DFT results

When Pd9ZrHf2 in P4/mmm is calculated with r2SCAN (remark: metallic, and in good metals electrons carry most of the heat), the bulk over shear modulus is 2.26, the longitudinal sound speed is 5.00 km/s, the transverse sound speed is 2.64 km/s, the mean sound speed is 2.95 km/s, the Debye temperature is 350 K and the minimum lattice thermal conductivity is 0.91 W/(m K).
We ran r2SCAN on Ru2TaZr in P4/mmm and found that its states at the Fermi level is 0.75 per eV per atom.
When YAg5Zn2 in Immm is calculated with r2SCAN, the width of hyperbolic range is 0.00 eV and the mean interband ε2 from 800 to 2500 nm is 45.
We ran PET-OMat-S (machine-learned potential) on Ni3Pt2Co3 in R3m and found that its volume is 12.3 Å³/atom.